First-principles data

r2SCAN gives Y<sub>12</sub>Co<sub>6</sub>Si (space group Im-3, No. 204) a saturation magnetisation μ_0M_s of 0.014 T and a spin polarisation P(E<sub>F</sub>) of 5 %.

r2SCAN gives Ba5V5O14 (space group P-3m1) a saturation magnetisation μ_0M_s of 0.034 T.

r2SCAN predicts that Co<sub>2</sub>Pd<sub>9</sub>Au (space group P4/mmm, No. 123) has a saturation magnetisation μ_0M_s of 0.48 T and a spin polarisation P(E<sub>F</sub>) of -53 %.

r2SCAN gives Ce<sub>3</sub>Rh<sub>3</sub>Si<sub>2</sub> (space group Pnma, No. 62) a saturation magnetisation μ_0M_s of 0.20 T and a spin polarisation P(E<sub>F</sub>) of 48 %.